Task: estimate the r²SCAN result for Hf₄C₂TeSe [P-6m2, No. 187].
Answer: states at the Fermi level 0.17 per eV per atom

Task: estimate the r²SCAN result for Hf3Zn3N [Fd-3m].
Answer: rms displacement along one axis at 0 K (Hf) 0.029 Å, rms displacement along one axis at 0 K (Zn) 0.042 Å and rms displacement along one axis at 0 K (N) 0.051 Å

Q: What does r²SCAN give for CaCo₂N₂ [I4/mcm, No. 140]?
A: The states at the Fermi level is 0.18 per eV per atom.

Q: What does r2SCAN+rVV10 with HSE06 band edges give for a fluorine substitutional on selenium in ordered ZnTe₀.₅Se₀.₅ [Cm, No. 8] (lattice site 2a (0.18 0 0.05), growth environment most favourable for its incorporation)?
A: The formation energy with Fermi level at valence band top (charge +1) is 0.43 eV, the formation energy with Fermi level at valence band top (charge 0) is 2.17 eV and the formation energy with Fermi level at valence band top (charge -1) is 3.03 eV.